Simulation summary

At the r2SCAN meta-GGA level, BaBiO(AsO4) [C2/m, #12] shows a ⟨q_Bader⟩(Ba) of 1.64 e, a ⟨q_Bader⟩(Bi) of 1.96 e, a ⟨q_Bader⟩(As) of 2.78 e and a ⟨q_Bader⟩(O) of -1.28 e. At the r2SCAN meta-GGA level, DyZnIn [P6_3/mmc, #194] shows a ⟨q_Bader⟩(Dy) of 1.44 e, a ⟨q_Bader⟩(Zn) of -0.53 e and a ⟨q_Bader⟩(In) of -0.91 e. At the r2SCAN meta-GGA level, Sr5Sn3F [I4/mcm, #140] shows a ⟨q_Bader⟩(Sr) of 1.36 e, a ⟨q_Bader⟩(Sn) of -1.96 e and a ⟨q_Bader⟩(F) of -0.92 e. According to r²SCAN+rVV10, Sr4SCl6 [P4_2/nmc, #137] has a ⟨q_Bader⟩(Sr) of 1.62 e, a ⟨q_Bader⟩(S) of -1.49 e and a ⟨q_Bader⟩(Cl) of -0.83 e. According to r²SCAN+rVV10, Sb7O6F9 [Aem2, #39] has a ⟨q_Bader⟩(Sb) of 2.10 e, a ⟨q_Bader⟩(O) of -1.29 e and a ⟨q_Bader⟩(F) of -0.77 e. At the r2SCAN meta-GGA level, Sc3AsN [Cmcm, #63] shows a ⟨q_Bader⟩(Sc) of 1.45 e, a ⟨q_Bader⟩(As) of -2.07 e and a ⟨q_Bader⟩(N) of -2.04 e. At the r²SCAN+rVV10 level, K3GaBi2 [Ibam, #72] shows a ⟨q_Bader⟩(K) of 0.74 e, a ⟨q_Bader⟩(Ga) of 0.16 e and a ⟨q_Bader⟩(Bi) of -1.19 e. At the r²SCAN+U level, Na3Fe2(PO4)3 [C2/c] shows a ⟨q_Bader⟩(Na) of 0.90 e, a ⟨q_Bader⟩(Fe) of 2.07 e, a ⟨q_Bader⟩(P) of 3.89 e and a ⟨q_Bader⟩(O) of -1.54 e. At the r2SCAN meta-GGA level, Cu2Zn6Al [C2/m, #12] shows a ⟨q_Bader⟩(Cu) of -0.65 e, a ⟨q_Bader⟩(Zn) of 0.02 e and a ⟨q_Bader⟩(Al) of 1.16 e. At the r2SCAN meta-GGA level, HfNi2As [P6_3/mmc, #194] shows a ⟨q_Bader⟩(Hf) of 1.72 e, a ⟨q_Bader⟩(Ni) of -0.53 e and a ⟨q_Bader⟩(As) of -0.65 e. According to r2SCAN meta-GGA, Mg3Rh2Al7 [C2/c] has a ⟨q_Bader⟩(Mg) of 1.56 e, a ⟨q_Bader⟩(Rh) of -4.36 e and a ⟨q_Bader⟩(Al) of 0.58 e. At the r2SCAN meta-GGA level, La5Pd5Cu2 [C2/m, #12] shows a ⟨q_Bader⟩(La) of 1.43 e, a ⟨q_Bader⟩(Pd) of -1.22 e and a ⟨q_Bader⟩(Cu) of -0.51 e. According to r2SCAN meta-GGA, SrB2O4 [Cc, #9] has a ⟨q_Bader⟩(Sr) of 1.68 e, a ⟨q_Bader⟩(B) of 2.41 e and a ⟨q_Bader⟩(O) of -1.63 e. According to r2SCAN meta-GGA, ZnCrN2 [I-42d, #122] has a ⟨q_Bader⟩(Zn) of 1.12 e, a ⟨q_Bader⟩(Cr) of 1.70 e and a ⟨q_Bader⟩(N) of -1.41 e. According to r2SCAN meta-GGA, ScTaN2 [P63/mmc] has a ⟨q_Bader⟩(Sc) of 1.83 e, a ⟨q_Bader⟩(Ta) of 1.81 e and a ⟨q_Bader⟩(N) of -1.82 e. At the r2SCAN meta-GGA level, BaSrCd2F8 [I-4, #82] shows a ⟨q_Bader⟩(Ba) of 1.71 e, a ⟨q_Bader⟩(Sr) of 1.72 e, a ⟨q_Bader⟩(Cd) of 1.52 e and a ⟨q_Bader⟩(F) of -0.81 e.